Computed values

Q: What does PBEsol give for GaAl3N4 (Pm, No. 6)?
A: The cell volume is 85.65 Å³, the number of formula units Z is 1 and the volume per atom is 10.71 Å³.

Q: What does r²SCAN give for CsSnI2Br perovskite (P4/mmm, No. 123)?
A: The cell volume is 228.3 Å³ and the number of formula units Z is 1.

Task: estimate the vdW-DF-cx result for MnNiCl6 (P-31m, No. 162).
Answer: cell volume 168.1 Å³ and number of formula units Z 1

Task: estimate the PBE result for Ti2TaB6 (P6/mmm, No. 191).
Answer: cell volume 79.02 Å³ and number of formula units Z 1

Q: What does r²SCAN+rVV10 give for C6H8AuN3 (C2/m, No. 12)?
A: The cell volume (Z = 4) is 721.4 Å³ and the volume per atom is 10.02 Å³.

Q: What does PET-MAD-S 1.6 (machine-learned potential) give for CuAlSiSe4 (I-4, No. 82)?
A: The cell volume (14 atoms) is 326.5 Å³ and the volume per atom is 23.32 Å³.

Task: estimate the PBEsol result for TiP-type ZrAs.
Answer: cell volume 158.9 Å³ and number of atoms in the cell 8

Task: estimate the PBEsol result for RbKAu2C4 (I4/mmm, No. 139).
Answer: cell volume 392.8 Å³ and number of formula units Z 2

Task: estimate the PBE result for RuSe2 (Pa-3, No. 205).
Answer: cell volume (Z = 4) 215.4 Å³

Task: estimate the r²SCAN result for Tl4BaSCl4 (I4/m).
Answer: cell volume 671.0 Å³ and number of formula units Z 2

Task: estimate the HSE06 result for Zn2SiO4 (I-42d).
Answer: cell volume (Z = 4) 320.8 Å³

Q: What does rev-vdW-DF2 give for CdCN2 (C2/m, No. 12)?
A: The cell volume is 108.3 Å³, the number of atoms in the cell is 8 and the volume per atom is 13.54 Å³.

Q: What does r²SCAN give for Mo4CoSi (I422)?
A: The cell volume (12 atoms) is 169.5 Å³ and the volume per atom is 14.13 Å³.

Q: What does r²SCAN+rVV10 give for BPS4 (I222, No. 23)?
A: The cell volume (12 atoms) is 260.4 Å³.

Q: What does PBEsol give for Ca2Ni6GaC (R-3m, No. 166)?
A: The cell volume (hexagonal axes) is 415.0 Å³ and the number of atoms in the cell is 30.

Q: What does PET-MAD-S 1.6 (machine-learned potential) give for B1 PbSe?
A: The cell volume (8 atoms) is 236.6 Å³.

Q: What does PBEsol give for Ta3Re4Al (I4/mmm, No. 139)?
A: The cell volume (16 atoms) is 248.5 Å³.

Q: What does N12 give for Na2Ag2SeTe (P-6m2)?
A: The cell volume is 145.4 Å³ and the number of atoms in the cell is 6.

Task: estimate the PET-OMat-S (machine-learned potential) result for Au2CdTe2 (P2_1/m, No. 11).
Answer: cell volume (10 atoms) 252.2 Å³

Q: What does CHGNet 0.3.0 (machine-learned potential) give for FeGaO4 (I41md)?
A: The cell volume (Z = 4) is 250.2 Å³.

Q: What does TM give for Al3BP4 (P-4m2, No. 115)?
A: The cell volume (8 atoms) is 143.3 Å³.

Q: What does GFN1-xTB (tight binding) give for Mo2S3Se (Pmm2, No. 25) (remark: doubtful: it relaxed to a cell whose proportions differ from the given one's by over 8%)?
A: The cell volume is 221.5 Å³, the number of formula units Z is 2 and the volume per atom is 18.46 Å³.

Task: estimate the PET-OMat-S+D3(BJ) (machine-learned potential) result for Mg2Sc2S2Se3 (P-3m1, No. 164).
Answer: cell volume 213.9 Å³, number of formula units Z 1 and volume per atom 23.77 Å³

Q: What does BLYP give for ordered ZrIn0.5Al0.5 (P4/mmm, No. 123)?
A: The cell volume is 86.32 Å³ and the number of atoms in the cell is 4.

Task: estimate the r²SCAN+D3(BJ) result for RbLiTeI6 (P312, No. 149).
Answer: cell volume 394.7 Å³ and number of atoms in the cell 9

Task: estimate the B1WC result for HgCd3SeTe3 (P3m1, No. 156).
Answer: cell volume 259.5 Å³ and number of formula units Z 1

Q: What does PET-OMAD-S (machine-learned potential) give for ZnInGaTe4 (I-4, No. 82)?
A: The cell volume (14 atoms) is 434.3 Å³.

Q: What does PBEsol give for NiAg8 (I4/mmm, No. 139)?
A: The cell volume is 286.4 Å³ and the number of formula units Z is 2.

Q: What does vdW-DF give for PbMg2S3 (P3m1, No. 156)?
A: The cell volume is 168.9 Å³ and the number of formula units Z is 1.

Task: estimate the r²SCAN+rVV10 result for TaSn3Se8 (P2/m, No. 10).
Answer: cell volume 310.2 Å³ and number of atoms in the cell 12

Task: estimate the LDA result for CaTiF6 (Fm-3m, No. 225).
Answer: cell volume (Z = 4) 535.2 Å³

Task: estimate the HSE06+D3 result for 2H-SnS2 (P-3m1).
Answer: cell volume 70.05 Å³ and number of formula units Z 1